Calculations on orthorhombic Cs4K2Rb2SeS3 (Fmm2, no. 42) with HSE06 yield an average bond length from Se to its 8 closest atoms of 3.510 Å.